According to r2SCAN, full-Heusler LuPd₂Sn has a spectral position of the reflectivity minimum of 420 nm and a reflectance at the local minimum of the reflection spectrum of 25 %.
According to HSE06, AlMo₄Te₄Se₄ (F4̄3m, cubic) has a maximum absolute local magnetic moment on Mo (atomic-sphere integration) of 0.25 μB.
According to r2SCAN, Sn₂IrO₆ (P4₂/mnm, tetragonal) (remark: the magnetic order is undecided) has a max. atomic moment of 0.48 μB, a Js of 0.00 T and an E(lowest non-FM order) − E(FM) of -1 meV per magnetic atom.
According to r²SCAN+rVV10 shifted to the HSE06 gap, C14H18N4O12Zn (P-1) has a refractive index (589 nm, 15° from c) of 1.48, a refractive index at 589 nm in a direction 28° from the b axis of 1.82 and a refractive index at 589 nm in a direction 43° from the a axis of 1.84.
According to GW (G0W0@r²SCAN), BaMgO₂ (P3₁21, trigonal) has a theoretical direct band gap of 5.56 eV, a quasiparticle weight at the valence band maximum of 0.76, a quasiparticle renormalization factor Z at the CBM of 0.84, a theoretical Eg (with SOC) of 5.45 eV and a theoretical spin-orbit-corrected direct band-gap energy of 5.55 eV.
At the r²SCAN+U+rVV10 level, RbFe2I8 (C2/m) shows an electron affinity of the monolayer of 5.64 eV, a geometric thickness of one layer (without vdW radii) of 4.23 Å, a center-to-center distance between adjacent layers in the bulk of 5.99 Å and a closest atomic contact between neighboring layers of 4.03 Å.
At the r2SCAN level, sodalite-type Na₄Ga₃Ge₃O₁₂Cl (remark: signs depend on the cell's orientation) shows a linear electrooptic coefficient r41 (electronic only) of -0.75 pm/V.
At the BEEF-vdW level, the point defect Hf_Nb in Ti₃NbGe₈ (C222, orthorhombic) (1 out of 4) (remark: doubtful: it includes the strain energy of another functional's geometry) shows a substitution energy E_sub of -0.2 eV.